Formula  Space group  Method  Total spin moment per formula unit [μB]
HfNi9Al2  P4/mmm  r2SCAN  1.62
TaIr2B2  Cc  PBE  0.00